Within PET-MAD-S 1.6+D3(BJ) (machine-learned potential), W2Se3S in Cm is found to have a conventional cell volume of 479.9 Å³ and a number of formula units Z of 4. Within MACE-MPA-0 (machine-learned potential), InAgSi2O6 in I-42m is found to have a conventional cell volume of 191.2 Å³, a number of atoms in the cell of 20 and a volume per atom of 9.561 Å³. Within r2SCAN, AgCd2GaTe4 in I-42m is found to have a conventional cell volume of 526.6 Å³, a number of formula units Z of 2 and a volume per atom of 32.91 Å³. Y2MnH6 in Fm-3m was studied in r2SCAN, where its conventional cell volume equals 332.3 Å³ and its number of formula units Z equals 4. Within r2SCAN+rVV10, YIn3S6 in P21/m is found to have a conventional cell volume (20 atoms) of 429.0 Å³. cobalt monogermanide in Pnma was studied in r2SCAN+rVV10+SOC, where its conventional cell volume (8 atoms) equals 101.6 Å³. Within r2SCAN, PbHfO4 in P2/c is found to have a conventional cell volume of 156.0 Å³ and a number of atoms in the cell of 12. Co3Al2B2 in Cmmm was studied in HSEsol, where its conventional cell volume equals 129.8 Å³, its number of atoms in the cell equals 14 and its volume per atom equals 9.270 Å³. Within HSE06, CuGeSiBAs4 in I-4 is found to have a conventional cell volume (16 atoms) of 305.0 Å³. Within r2SCAN, MgSnCu3Ag in R3m is found to have a conventional cell volume (hexagonal axes) of 279.8 Å³, a number of formula units Z of 3 and a volume per atom of 15.54 Å³. Within MACE-MPA-0 (machine-learned potential), Pd4AuAl in P-1 is found to have a conventional cell volume of 93.13 Å³ and a number of atoms in the cell of 6. CsRbGeBr4 in I4mm was studied in r2SCAN, where its conventional cell volume equals 531.6 Å³ and its number of atoms in the cell equals 14. Within AM05, TaPtSi2 in P4/mmm is found to have a conventional cell volume (Z = 1) of 57.08 Å³ and a volume per atom of 14.27 Å³. Within PBEsol, ordered Sn0.5Ge0.5Se2 in P21/c is found to have a conventional cell volume of 309.1 Å³ and a number of atoms in the cell of 12. Within PBE, ScSnSbTe4 in F222 is found to have a conventional cell volume (28 atoms) of 935.6 Å³. Within HISS, Sr2Mn2OSe2F2 in I4/mmm is found to have a conventional cell volume of 326.6 Å³ and a number of formula units Z of 2.